When neutral antisite Hf on the Ta sublattice (HfTa) (site 5 of 5) in monoclinic HfTa7C8 in P2/m, no. 10 (supercell size: 32 atoms) is calculated with HSE06 hybrid DFT, the DOS within ~0.4 eV of E_F is 0.245 states/eV per atom.

We ran r2SCAN meta-GGA on tetragonal Sr2NiIr3Ga4 in P-4m2, no. 115 and found that its electric field gradient V_zz at Sr is -1.89 ×10²¹ V/m², its strontium electric field gradient (EFG) asymmetry parameter is 0.84, its Sr quadrupolar coupling constant C_Q (absolute value) is 14.0 MHz, its position of the highest-frequency peak in the strontium NQR spectrum is 2.19 MHz and its nickel electric field gradient (EFG) asymmetry parameter is 0.00.

We ran HSE06 hybrid DFT on YCo3B2 in P6/mmm (at 20 GPa) and found that its lowest Γ-point phonon frequency excluding acoustic modes (imaginary reported as negative) is 186.4 cm⁻¹.

When monoclinic InAlCrF6 in C2, no. 5 is calculated with r2SCAN+U, the effective density of states for holes at T = 300 K is 1.2e+21 cm^-3, the valence-band separation E_v1 − E_v2 within the VBM spin channel is 0.88 eV and the splitting between the highest spin-up and highest spin-down valence states is 1.66 eV.

We ran r2SCAN meta-GGA on hexagonal SrMgZn4 in P6/mmm, no. 191 and found that its volume is 20.5 Å^3/atom.

When hexagonal Mg4Ga3 in P63/m, no. 176 is calculated with r2SCAN meta-GGA, the bare intraband plasma frequency ħω_p is 5.96 eV, the lowest unscreened intraband plasma energy over electric-field directions is 5.82 eV, the lowest plasmon energy is 12.76 eV, the localized surface plasmon resonance quality factor −ε_1/ε_2 at 633 nm is 1.8, the solar absorptivity of the opaque material is 14 % and the luminous transmittance T_lum for a 10 nm thin film is 13 %.

We ran r2SCAN+DMFT at 600 K with no U on the anions and a fixed double counting, paramagnetic, from the conductivity under 0.5 eV on hexagonal Mn2SbTe in P-6m2, no. 187 (double counting: fixed, bands: r2scan, kelvin: 600, wavelength: 5000) and found that its ħω_p (DMFT, σ(ω) integrated from 0 to 0.5 eV) is 3.28 eV.

We ran r2SCAN+rVV10 on a-Te0.61As0.39 (remark: a learned potential made the glass) and found that its harmonic lattice specific heat C_V at 500 K is 0.230 J/g·K and its harmonic lattice specific heat C_V at 600 K is 0.231 J/g·K.

When monoclinic Ga2O3 (100) on cubic CuI (100) is calculated with r2SCAN+rVV10, the work of interfacial separation is 0.371 J/m^2, the smallest cross-interface atomic separation is 2.07 angstrom and the potential step due to the interface dipole is -0.906 eV.

When a neutral Sb vacancy defect (VSb) (site 3 of 3) in rhombohedral Ga6AlSb7 in R3, no. 146 (28-atom cell, μ_i = μ_i(pure element)) is calculated with PET-OMat-S (machine-learned potential), the formation enthalpy is 2.80 eV.

When RaNpS3 in Pnma is calculated with r2SCAN+rVV10, the energy above the convex hull is 0.0 meV/atom, the cohesion energy is 5.29 eV per atom, the calculated density is 6.52 g/cm^3 and the ΔH_f (incl. SOC) is -2.120 eV per atom.

When monoclinic Na2CaCeBr8 in P2/m, no. 10 is calculated with r2SCAN + SOC, the valence-band spin splitting is 0.00 meV, the α (VB spin splitting) is 0.00 eV Å, the conduction-electron spin splitting is 0.00 meV and the conduction-band spin-splitting coefficient α is 0.00 eV Å.

When rhombohedral TiVMo2O6 in R3, no. 146 is calculated with PET-OMat-S (machine-learned potential) (remark: doubtful: the cell is unstable against strain in DFT), the C44 is 84.30 GPa, the isotropic Poisson ratio (VRH) is 0.317, the polycrystalline P-wave velocity is 6.867 km s⁻¹, the isotropic aggregate V_S is 3.558 km s⁻¹ and the Debye temperature Θ_D from the average sound velocity is 521.0 K.

When Zr2Mo3Ir in R-3m (+3% shear strain between [11-20] and [1-100]) is calculated with DFT (PBEsol), the lowest Γ-point phonon frequency excluding acoustic modes (imaginary reported as negative) is 105.1 cm⁻¹.

We ran r2SCAN+U on trigonal Ac3Ni2AlO9 in P-3m1, no. 164 and found that its Ni-projected spin moment magnitude from a calculation with spin-orbit coupling is 1.22 Bohr magnetons and its total spin magnetic moment with spin-orbit coupling is 2.00 μB per formula unit.

When rhombohedral BaPdPt2In4 in R-3m, no. 166 is calculated with r2SCAN meta-GGA, the bare intraband plasma frequency ħω_p is 4.71 eV, the lowest unscreened intraband plasma energy over electric-field directions is 2.27 eV, the lowest plasmon energy is 11.19 eV, the localized surface plasmon resonance quality factor −ε_1/ε_2 at 633 nm is 0.85, the solar absorptivity of the opaque material is 37 % and the luminous transmittance T_lum for a 10 nm thin film is 46 %.

When hexagonal NiPdP in P-62m, no. 189 is calculated with r2SCAN meta-GGA, the ħω_p,a is 4.0 eV and the ħω_p,c is 4.0 eV.

We ran r2SCAN+rVV10 on tetragonal Cs2SrCaSb2 in P-4m2, no. 115 and found that its volume is 44.9 Å^3/atom.

When monoclinic BaMg2Si2O7 in C2/c, no. 15 (+2% [100] uniaxial strain, lateral dimensions fixed) is calculated with DFT (PBEsol), the harmonic average of the effective mass of holes over crystal directions is 5.602 m0, the strain energy per atom is 1.393 meV/atom and the uniaxial stress σ (positive in tension) is 1.624 GPa.

We ran r2SCAN meta-GGA on the (110) surface of NiAlS2 in I-42d (5.5 Å film) and found that its surface electron affinity is 5.04 eV.

When InGa3Al2N6 in C222 is calculated with DFT (PBEsol), the calculated bandgap energy is 1.77 eV.

When monoclinic Hf2Se3 in P21/m, no. 11 is calculated with r2SCAN meta-GGA, the Hf-5d N(E_F) per eV per Hf atom is 0.23 and the Se-4p N(E_F) per eV per Se atom is 0.024.

When cubic LiCoC4O4 in P-43m, no. 215 is calculated with HSE06+BSE, the E_opt (first bright exciton) is 2.745 eV.

We ran r2SCAN meta-GGA on cubic Mn3Al in Pm-3m, no. 221 and found that its volume is 14.0 Å^3/atom.